Simulation summary

r²SCAN shifted to the HSE06 gap gives ZrF4 (I41/amd) a n<sub>⊥c</sub> (λ = 589 nm) of 1.63 and a refractive index along the c axis at 589 nm of 1.59. As measured, ZrF4 (phase not stated) has a refractive index of 1.59 (monoclinic). r²SCAN shifted to the HSE06 gap predicts that lead uranate (Pbcm) has a refractive index along the a axis at 589 nm of 2.35, a n (E ∥ b, λ = 589 nm) of 2.31 and a refractive index along the c axis at 589 nm of 2.25. r²SCAN+rVV10 shifted to the HSE06 gap predicts that Mg1 Sn5 Te6 (C2/m) has a n (λ = 589 nm, E at 31° to c) of 3.59, a n (λ = 589 nm, E at 51° to a) of 4.50 and a n (E ∥ b, λ = 589 nm) of 4.46. r²SCAN shifted to the HSE06 gap predicts that Mg1 Na2 S4 Th1 (P2/m) has a n (λ = 589 nm, E at 29° to c) of 2.22, a n (E ∥ b, λ = 589 nm) of 2.34 and a n (λ = 589 nm, E at 10° to a) of 2.36.